{"formula": "Ga1 Ni2 Y2", "sg": "No. 71", "xc": "r2SCAN", "field gradient Vzz (Y) [×10²¹ V/m²]": 4.90, "field gradient's asymmetry (Y)": 0.34, "field gradient Vzz (Ni) [×10²¹ V/m²]": 5.42, "field gradient's asymmetry (Ni)": 0.07, "quadrupole coupling size (Ni) [MHz]": 21.2, "highest NQR line (Ni) [MHz]": 10.6}
{"formula": "Pd1 Pt1 Ti2 Zn4", "sg": "No. 115", "xc": "r2SCAN", "field gradient Vzz (Ti) [×10²¹ V/m²]": -0.88, "field gradient's asymmetry (Ti)": 0.77, "quadrupole coupling size (Ti) [MHz]": 5.27, "highest NQR line (Ti) [MHz]": 1.06, "field gradient Vzz (Pd) [×10²¹ V/m²]": -0.01}
{"formula": "Ti8C4ON3", "sg": "R-3m", "xc": "r2SCAN", "field gradient Vzz (O) [×10²¹ V/m²]": -0.44, "field gradient's asymmetry (O)": 0.00, "quadrupole coupling size (O) [MHz]": 0.270, "highest NQR line (O) [MHz]": 0.081, "field gradient Vzz (N) [×10²¹ V/m²]": -0.30, "field gradient's asymmetry (N)": 0.54}
{"formula": "CuMnFeO4", "sg": "P4122", "xc": "r²SCAN+U", "field gradient Vzz (Cu) [×10²¹ V/m²]": -1.62, "field gradient's asymmetry (Cu)": 0.86, "quadrupole coupling size (Cu) [MHz]": 8.62, "highest NQR line (Cu) [MHz]": 4.81, "field gradient Vzz (Mn) [×10²¹ V/m²]": -1.26, "field gradient's asymmetry (Mn)": 0.61}
{"formula": "RbBaCrO4", "sg": "Pnma", "xc": "r²SCAN+U", "field gradient Vzz (Rb) [×10²¹ V/m²]": 2.62, "field gradient's asymmetry (Rb)": 0.47, "quadrupole coupling size (Rb) [MHz]": 8.45, "highest NQR line (Rb) [MHz]": 4.38, "field gradient Vzz (Ba) [×10²¹ V/m²]": -10.9, "field gradient's asymmetry (Ba)": 0.68}
{"formula": "Fe1 Li4 Nb1 O12 Po2", "sg": "No. 1", "xc": "r2SCAN", "field gradient Vzz (Fe) [×10²¹ V/m²]": 2.36, "field gradient's asymmetry (Fe)": 0.38, "field gradient Vzz (Nb) [×10²¹ V/m²]": -2.38, "field gradient's asymmetry (Nb)": 0.58, "quadrupole coupling size (Nb) [MHz]": 18.4, "highest NQR line (Nb) [MHz]": 2.98}
{"formula": "Ag3 Ca2 Sc1", "sg": "No. 123", "xc": "r2SCAN", "field gradient Vzz (Ca) [×10²¹ V/m²]": -1.03, "field gradient's asymmetry (Ca)": 0.00, "quadrupole coupling size (Ca) [MHz]": 1.02, "highest NQR line (Ca) [MHz]": 0.218, "field gradient Vzz (Sc) [×10²¹ V/m²]": 1.52, "field gradient's asymmetry (Sc)": 0.00}
{"formula": "Ba4 O6 Rh1", "sg": "No. 167", "xc": "r2SCAN", "field gradient Vzz (Rh) [×10²¹ V/m²]": -16.4, "field gradient's asymmetry (Rh)": 0.27, "field gradient Vzz (O) [×10²¹ V/m²]": 10.4, "field gradient's asymmetry (O)": 0.16, "quadrupole coupling size (O) [MHz]": 6.46, "highest NQR line (O) [MHz]": 1.93}
{"formula": "B2 Ni13 Y3", "sg": "No. 191", "xc": "r2SCAN", "field gradient Vzz (B) [×10²¹ V/m²]": -0.61, "field gradient's asymmetry (B)": 0.00, "quadrupole coupling size (B) [MHz]": 0.599, "highest NQR line (B) [MHz]": 0.299}
{"formula": "B3 Ti1 W1", "sg": "No. 63", "xc": "r2SCAN", "field gradient Vzz (Ti) [×10²¹ V/m²]": 1.06, "field gradient's asymmetry (Ti)": 0.10, "quadrupole coupling size (Ti) [MHz]": 6.33, "highest NQR line (Ti) [MHz]": 1.35, "field gradient Vzz (W) [×10²¹ V/m²]": 8.04, "field gradient's asymmetry (W)": 0.18}
{"formula": "Rh4 Sc4 Y5", "sg": "No. 87", "xc": "r2SCAN", "field gradient Vzz (Sc) [×10²¹ V/m²]": 2.79, "field gradient's asymmetry (Sc)": 0.21, "quadrupole coupling size (Sc) [MHz]": 14.8, "highest NQR line (Sc) [MHz]": 3.16, "field gradient Vzz (Rh) [×10²¹ V/m²]": -9.65, "field gradient's asymmetry (Rh)": 0.93}
{"formula": "Cs1 Eu1 S4 Ta1", "sg": "No. 11", "xc": "r²SCAN+rVV10", "field gradient Vzz (Cs) [×10²¹ V/m²]": 4.58, "field gradient's asymmetry (Cs)": 0.71, "quadrupole coupling size (Cs) [MHz]": 0.380, "highest NQR line (Cs) [MHz]": 0.077, "field gradient Vzz (Eu) [×10²¹ V/m²]": 8.66, "field gradient's asymmetry (Eu)": 0.59}